Calculated properties

With SevenNet-l3i5 (machine-learned potential), we obtain for LaLuTa₂O₈ (space group C2) a unit-cell volume (Z = 2) of 312.9 Å³.
Calculations on NiP (nickel monophosphide) (space group Cmcm) with DFT (PBEsol) yield a unit-cell volume of 94.62 Å³ and a number of atoms in the cell of 8.
Calculations on W2SSe3 (space group P-6m2) with rev-vdW-DF2 yield a cell volume V of 239.0 Å³ and a number of atoms in the cell of 12.
Calculations on BaPbSn₂O₆ (space group P4/mmm) with PET-OMat-S (machine-learned potential) yield a unit-cell volume of 143.8 Å³, a number of atoms in the cell of 10 and a volume per atom of 14.38 Å³.
Calculations on CoN (space group F-43m) with DFT (PBEsol) yield a volume of the unit cell of 73.95 Å³ and a number of formula units Z of 4.
Calculations on TiRhPtCu (space group Pmmm) with r2SCAN+D3(BJ)-ATM yield a volume of the unit cell (Z = 1) of 54.82 Å³ and a volume per atom of 13.71 Å³.
Calculations on Ti₄LiCu (space group Cmmm) with MACE-MPA-0 (machine-learned potential) yield a unit-cell volume of 188.0 Å³, a number of atoms in the cell of 12 and a volume per atom of 15.67 Å³.
With DFT (PBEsol), we obtain for Lu₂ScAlO₆ (space group P4/mmm) a conventional cell volume of 110.2 Å³ and a number of atoms in the cell of 10.
With PBE+U, we obtain for Na₁₁Li₃Ni₂O₉ (space group P1) a volume of the conventional unit cell of 333.2 Å³ and a number of formula units Z of 1.
Calculations on CoCuBC (space group Amm2) with PET-OMat-S (machine-learned potential) yield a cell volume V (Z = 2) of 66.54 Å³.
With PET-OMAD-S (machine-learned potential), we obtain for SnTe (space group R3m) a unit cell volume (hexagonal axes, 6 atoms) of 185.8 Å³ and a volume per atom of 30.97 Å³.
Calculations on LiV₂O₄ (space group Imma) with r2SCAN+U yield a volume of the unit cell of 286.4 Å³ and a number of formula units Z of 4.